Simulation summary

Cd2 Se1 Te2 Zn1 (Cmc2₁, orthorhombic) was studied in HSE06 with spin-orbit coupling, where its HSE06 band gap including spin-orbit coupling equals 1.62 eV, its HSE06 spin-splitting energy ΔE at the VBM equals 0.000 meV, its VBM k-linear spin-splitting strength (HSE06+SOC) equals 0.05 eV Å, its HSE06 Rashba fraction of the VBM spin texture equals 81 %, its single-axis spin fraction at the valence band edge in HSE06 equals 90 % and its overall weight of one spin axis in the VB-edge spin texture with the HSE06 hybrid functional equals 87 %.